Computed values

Compound, Space group, Method, Result
antifluorite Na₂S, Fm3̄m, PET-OMat-S (machine-learned potential), volume of the unit cell (Z = 4) 283.3 Å³
K₄GaI₅, I4, PET-MAD-S 1.6 (machine-learned potential), volume of the unit cell (Z = 2) 864.2 Å³
In₂AsSb, P4̄m2, PET-OMAD-S (machine-learned potential), volume of the unit cell 125.4 Å³; number of formula units Z 1
Na₁₅Sn₄, I4̄3d, r2SCAN, volume of the unit cell (Z = 4) 2231 Å³; volume per atom 29.35 Å³
Mg₅Rh₂Pd, Immm, LDA, volume of the unit cell 247.2 Å³; number of atoms in the cell 16
ReRuB3, P63mc, r2SCAN, volume of the unit cell 95.10 Å³; number of atoms in the cell 10
body-centered cubic K, -, rVV10, volume of the unit cell (2 atoms) 135.4 Å³
Zr₂CdC, P6₃/mmc, r2SCAN, volume of the unit cell (Z = 2) 147.0 Å³; volume per atom 18.37 Å³
Ca₃In₂O₆, I4/mmm, r2SCAN, volume of the unit cell 320.6 Å³; number of atoms in the cell 22
K₂Ba₂O₃, R3̄m, r2SCAN+rVV10, "volume of the unit cell (hexagonal axes, 21 atoms) 438.7 Å³"
Ag5SnSb, P4/mmm, LDA, volume of the unit cell (7 atoms) 135.8 Å³; volume per atom 19.41 Å³
Cs2KMoOF5, I4mm, r2SCAN, volume of the unit cell 386.0 Å³; number of formula units Z 2